r²SCAN+U gives the (001) surface plane of orthorhombic ZnMnSiO4 [Cmcm, orthorhombic] (terminated by a half-occupied layer of Mn over O) an E_surf of 1.05 J/m2. DFT-PBEsol gives the (11-20) surface plane of rhombohedral ordered Mg0.4Cd0.6S [R-3m, rhombohedral] (film thickness 3.8 Å) an E_surf of 0.59 J/m2. DFT-r2SCAN gives the (10-14) surface plane of rhombohedral Li2SrAl2Sn2 [R-3m, rhombohedral] an E_surf of 0.61 J/m2. DFT-r2SCAN gives the (10-11) surface of ZrCo3B2 [R-3m] (ending in half a plane of Co over 2 B) an E_surf of 2.91 J/m2. DFT-r2SCAN gives the (010) surface of TbInF4 [Cm] an E_surf of 0.35 J/m2. DFT-r2SCAN predicts that the (211) surface plane of orthorhombic Ca2OBr2 [Ibam, orthorhombic] has an E_surf of 0.40 J/m2. r²SCAN+U gives the (001) surface plane of orthorhombic BaCrF5 [P212121, orthorhombic] (terminated by 2 F over BaF) an E_surf of 0.38 J/m2. r²SCAN+rVV10 predicts that the (101) surface plane of tetragonal HfCuSb2 [I-42d, tetragonal] has an E_surf of 0.11 J/m2. DFT-r2SCAN gives the (101) surface plane of orthorhombic Fe2C [Pnnm, orthorhombic] an E_surf of 1.66 J/m2. DFT-r2SCAN predicts that the (001) surface plane of monoclinic U2CoGe2 [C2/m, monoclinic] has an E_surf of 1.11 J/m2. r²SCAN+U+rVV10 predicts that the (10-2) surface of K2TiHF7 [P21/m] has an E_surf of 0.28 J/m2. DFT-r2SCAN predicts that the (10-14) surface plane of rhombohedral Mn2Fe2Co [R-3m, rhombohedral] has an E_surf of 2.06 J/m2. DFT-r2SCAN gives the (111) surface plane of tetragonal ordered In0.5Ga0.5N [I-42d, tetragonal] (remark: may be polar) an E_surf of 2.16 J/m2. r²SCAN+rVV10 gives the (010) surface plane of monoclinic CdSb2 [P21/c, monoclinic] an E_surf of 0.46 J/m2. DFT-r2SCAN gives the (20-21) surface of Hf3Ru3GeAs2 [P-62m] an E_surf of 1.70 J/m2. DFT-r2SCAN gives the (110) surface plane of tetragonal CuHgAuSiS4 [I-4, tetragonal] an E_surf of 0.36 J/m2. DFT-r2SCAN predicts that the (211) surface plane of cubic ScTaRu2 [Fm-3m, cubic] has an E_surf of 2.79 J/m2. r²SCAN+rVV10 gives the (12-32) surface of Na6LiSc14As7S14 [P-3] an E_surf of 0.69 J/m2. r²SCAN+rVV10 gives the (010) surface plane of orthorhombic La4GeTe3 [Cmmm, orthorhombic] an E_surf of 0.67 J/m2. DFT-r2SCAN gives the (112) surface plane of tetragonal SrPd2Bi2 [P4/nmm, tetragonal] an E_surf of 0.61 J/m2. MACE-MPA-0 (machine-learned potential) gives the (11-20) surface plane of rhombohedral Mg2Cd3SeTe4 [R3m, rhombohedral] (film thickness 6.8 Å) an E_surf of 0.24 J/m2. r²SCAN+rVV10 predicts that the (100) surface plane of orthorhombic Cs2TlBr5 [Pnma, orthorhombic] (terminated by a half-occupied layer of Cs over Cs, 3 Br, 3 Br, a half-occupied layer of Cs and Tl) has an E_surf of 0.25 J/m2. DFT-r2SCAN gives the (100) surface plane of monoclinic ordered Ba0.5Sr0.5O2 [C2/m, monoclinic] an E_surf of 0.33 J/m2. OFR2 gives the (110) surface plane of cubic Rh2ZnGe [Fm-3m, cubic] (film thickness 10.6 Å) (remark: doubtful: it includes the strain energy of another functional's geometry) an E_surf of 1.27 J/m2. DFT-r2SCAN predicts that the (151) surface plane of orthorhombic Mg2Pt3In [Cmmm, orthorhombic] has an E_surf of 1.36 J/m2. r²SCAN+rVV10 predicts that the (011) surface of TlInGaI3 [P21/m] has an E_surf of 0.25 J/m2. DFT-r2SCAN gives the (203) surface of Sc6As2S [C2/m] an E_surf of 1.05 J/m2. MACE-MPA-0 (machine-learned potential) predicts that the (100) surface plane of tetragonal Ti8In [I4/mmm, tetragonal] (film thickness 13.3 Å) has an E_surf of 1.97 J/m2. DFT-r2SCAN gives the (101) surface plane of tetragonal Th5Si4 [P41212, tetragonal] an E_surf of 1.23 J/m2. DFT-r2SCAN gives the (021) surface plane of orthorhombic YZr3Ir2 [Pmc21, orthorhombic] an E_surf of 1.70 J/m2. optPBE-vdW predicts that the (001) surface of SrZnGa2 [Cmcm] (10.1 Å film) (remark: doubtful: it includes the strain energy of another functional's geometry) has an E_surf of 0.87 J/m2. r²SCAN+rVV10 gives the (123) surface plane of tetragonal AgCuCdSnSe4 [I-4, tetragonal] an E_surf of 0.58 J/m2.